DFT results

We ran r2SCAN+U on Cs<sub>2</sub>CrIF<sub>6</sub> (I4/mmm) and found that its average electron effective mass is 0.81 m_0.
We ran r2SCAN+U on Pb<sub>2</sub>Cu(PO<sub>4</sub>)<sub>2</sub> (C2/m) and found that its ΔH<sub>f</sub> is -2.0 eV per atom.
When a statistically disordered mixed crystal of In<sub>x</sub>Mo<sub>1−x</sub>N (x = 0.875) (P6<sub>3</sub>mc) is calculated with r2SCAN meta-GGA, the ΔH<sub>f</sub> is 0.0 eV per atom.
We ran r2SCAN meta-GGA on Mg<sub>12</sub>CuIn<sub>3</sub> (P4/mmm) and found that its Im ε<sub>inter</sub> at ħω = 0.5 eV is 150, its Im ε<sub>inter</sub> at ħω = 0.75 eV is 63, its Im ε<sub>inter</sub> at ħω = 1 eV is 47, its Im ε<sub>inter</sub> at ħω = 1.25 eV is 52, its Im ε<sub>inter</sub> at ħω = 1.5 eV is 33 and its Im ε<sub>inter</sub> at ħω = 2 eV is 12.
We ran r2SCAN+rVV10 on a-Ge<sub>42</sub>S<sub>58</sub> (remark: a learned potential made the glass; this method failed its lab check; its conductivities tend to be low) and found that its thermal conductivity (Allen-Feldman, 100 K) is 0.189 W/m-K, its thermal conductivity (Allen-Feldman, 150 K) is 0.214 W/m-K, its thermal conductivity (Allen-Feldman, 200 K) is 0.226 W/m-K, its thermal conductivity (Allen-Feldman, 250 K) is 0.234 W/m-K, its thermal conductivity (Allen-Feldman, 400 K) is 0.243 W/m-K and its thermal conductivity (Allen-Feldman, 500 K) is 0.245 W/m-K.
When pentahydrite (MgSO<sub>4</sub>·5H<sub>2</sub>O) is calculated with r2SCAN+rVV10, the elastic modulus c<sub>24</sub> is 1.4 GPa, the elastic modulus c<sub>25</sub> is -4.4 GPa, the elastic modulus c<sub>26</sub> is -6.5 GPa, the elastic modulus c<sub>34</sub> is -5.0 GPa, the elastic modulus c<sub>35</sub> is -4.6 GPa and the elastic modulus c<sub>36</sub> is -1.4 GPa.
When LiBiCu<sub>2</sub>F<sub>8</sub> (I422) is calculated with r2SCAN meta-GGA, the mean atomic volume is 12 Å³ per atom.
When the cubic scandium oxide (100)/silica(001) (I-42d) interface, lattice match 2 is calculated with r2SCAN+rVV10 with HSE06 band edges, the ΔE<sub>v</sub> (Sc<sub>2</sub>O<sub>3</sub> relative to SiO<sub>2</sub>) is 1.38 eV and the ΔE<sub>c</sub> (Sc<sub>2</sub>O<sub>3</sub> relative to SiO<sub>2</sub>) is -0.761 eV.
We ran r2SCAN meta-GGA on Ta<sub>7</sub>C<sub>3</sub> (C2/m) and found that its net spin moment is 0.0 μB/atom.
When Sc<sub>3</sub>PdPt<sub>2</sub>Ga<sub>3</sub> (P-62m) is calculated with r2SCAN meta-GGA (remark: metallic, and in good metals electrons carry most of the heat), the ratio of bulk to shear moduli (K/G) is 2.77, the longitudinal wave velocity is 4.60 km/s, the shear wave velocity is 2.27 km/s, the average sound velocity is 2.55 km/s, the Debye temperature is 294 K and the lower limit of lattice thermal conductivity is 0.76 W/m-K.
We ran r2SCAN and r2SCAN+rVV10 on ZnGaAlTeSe<sub>3</sub> (P1) and found that its static dielectric constant is 9.
When Al on Si's site next to interstitial H in Si2N2O (Cmc21) is calculated with PBE0, the (+1/0) thermodynamic transition level above the valence band edge is 0.42 eV and the (0/-2) thermodynamic transition level above the valence band edge is 5.15 eV.